Simulation summary

With GGA-PBE, we obtain for ZrMoSiGe (Pmmm) a volume of the unit cell (Z = 1) of 67.69 Å³.

Calculations on Ti$_4$PdPt$_3$SnSi$_3$ (R3m) with GGA-PBEsol yield a volume of the unit cell (hexagonal axes, Z = 3) of 621.4 Å³.